Formula  Space group  Case  Method  Result
La2OS2  Cmc21  -  r²SCAN  vibrational entropy at 50 K 15.0 J/(mol K); vibrational entropy at 100 K 49.5 J/(mol K); vibrational entropy at 200 K 111.0 J/(mol K); vibrational entropy at 298 K 154.5 J/(mol K); vibrational entropy at 600 K 237.5 J/(mol K); vibrational entropy at 1000 K 300.5 J/(mol K)
ordered MoSe0.5S1.5  P3m1  -  r²SCAN+rVV10  equilibrium volume at 300 K 18.83 Å³ per atom; crystal density (300 K) 5.40 g/cc; static bulk modulus 40 GPa; bulk modulus at 0 K 39 GPa; bulk modulus at 300 K 37 GPa; heat capacity at constant pressure (T = 300 K) 64.5 J/(mol K)
YNi3Al9  R32  -  r²SCAN  energy above the hull (EAH) 0.0 meV per atom; E_coh per atom 4.43 eV per atom; total density of states (TDOS) at EF 0.18 per eV per atom; band-structure Sommerfeld coefficient γ_band 5.5 mJ/(mol K²); density ρ 4.08 g/cc
Rh5SrSb3  Cmcm  -  r²SCAN  energy above the hull (EAH) 31 meV per atom; E_coh per atom 4.64 eV per atom; total density of states (TDOS) at EF 0.47 per eV per atom; band-structure Sommerfeld coefficient γ_band 10.08 mJ/(mol K²); density ρ 8.90 g/cc; formation energy per atom including spin-orbit coupling -0.562 eV per atom
NbZrAs  Pnma  -  r²SCAN  energy above the hull (EAH) 0.0 meV per atom; E_coh per atom 5.99 eV per atom; total density of states (TDOS) at EF 0.46 per eV per atom; band-structure Sommerfeld coefficient γ_band 3.27 mJ/(mol K²); density ρ 7.85 g/cc
TiWO4  I41md  (001) in-plane biaxial strain of +1.6%  PBEsol+DMFT  γel 9.216 mJ/(mol K²)
K2SiO2N2H4  P21/c  -  r²SCAN  isochoric molar heat capacity at 50 K 37 J/(mol K); isochoric molar heat capacity at 100 K 80 J/(mol K); isochoric molar heat capacity at 200 K 125 J/(mol K); isochoric molar heat capacity at 298 K 156 J/(mol K); isochoric molar heat capacity at 600 K 205 J/(mol K); isochoric molar heat capacity at 1000 K 231 J/(mol K)
Zn7Au2Pt  P3m1  -  r²SCAN  energy above the hull (EAH) 50 meV per atom; E_coh per atom 2.53 eV per atom; total density of states (TDOS) at EF 0.26 per eV per atom; band-structure Sommerfeld coefficient γ_band 6.2 mJ/(mol K²); density ρ 10.49 g/cc; formation energy per atom including spin-orbit coupling -0.248 eV per atom
Ga4N3  C2/m  -  a learned potential, harmonic, on a structure that the potential relaxed and DFT didn't  first phononic band gap edge ratio from a machine-learned interatomic potential (upper/lower, 1 when there is no gap) 1.04; ZPE (MLIP) 62.4 meV per atom; MLIP vibrational entropy S_vib at 298 K 143.5 J/(mol K)
Ga3Ru2Sr2  C2/m  -  r²SCAN  energy above the hull (EAH) 71 meV per atom; E_coh per atom 3.86 eV per atom; total density of states (TDOS) at EF 0.57 per eV per atom; band-structure Sommerfeld coefficient γ_band 9.31 mJ/(mol K²); density ρ 6.46 g/cc
Ga4Zn7Sr3  C2/m  -  r²SCAN  energy above the hull (EAH) 88 meV per atom; E_coh per atom 2.24 eV per atom; total density of states (TDOS) at EF 0.33 per eV per atom; band-structure Sommerfeld coefficient γ_band 11.1 mJ/(mol K²); density ρ 5.90 g/cc
(110) Al5Ni2Co2Ir surface  P4mm  thickness t = 8.2 Å  PBEsol+DMFT  γel 18.51 mJ/(mol K²)